1. NbCuK2Se4 (Fddd): HSE06 theoretical least direct gap 2.70 eV, theoretical band gap with spin-orbit coupling 2.49 eV
2. AgCu2MgO2(SeO4)2 (P1): HSE06 theoretical least direct gap 1.79 eV
3. Ca2NF (R3m): HSE06 theoretical least direct gap 2.88 eV, theoretical band gap with spin-orbit coupling 2.85 eV
4. Ba(BrO3)2·H2O (C2/c): HSE06 theoretical least direct gap 6.10 eV
5. SrSbO2I (Cmcm): HSE06 theoretical least direct gap 3.90 eV, theoretical band gap with spin-orbit coupling 3.55 eV, theoretical least direct gap with spin-orbit coupling 3.86 eV
6. CuN3 (I4_1/amd): HSE06 theoretical least direct gap 2.04 eV [lab value: CuN3 (I41/a): band gap = 4.17 eV]
7. Sb2Si3O9 (P6_3/m): HSE06 theoretical least direct gap 5.75 eV, theoretical band gap with spin-orbit coupling 5.45 eV, theoretical least direct gap with spin-orbit coupling 5.71 eV
8. H3SI (R3m): HSE06 theoretical least direct gap 4.79 eV, theoretical band gap with spin-orbit coupling 4.42 eV, theoretical least direct gap with spin-orbit coupling 4.62 eV